AuGaHfO$_3$ [P2$_1$/c, monoclinic]; PET-MAD, harmonic, at constant volume, on a structure that the potential relaxed and DFT didn't; harmonic heat capacity at 298 K by a learned potential 120.0 J/(mol K)
Y$_2$Ge [I2$_1$2$_1$2$_1$, orthorhombic]; PET-OMat, harmonic, at constant volume, on a structure that the potential relaxed and DFT didn't; harmonic heat capacity at 298 K by a learned potential 72.3 J/(mol K)
Y3S5 [P21/c]; PET-MAD, harmonic, at constant volume, on a structure that the potential relaxed and DFT didn't; harmonic heat capacity at 298 K by a learned potential 182.4 J/(mol K)
(SF3)(BF4) [P213]; a learned potential, harmonic, at constant volume, without any electrons' part, on a structure that the potential relaxed and DFT didn't; harmonic heat capacity at 298 K by a learned potential 153.9 J/(mol K)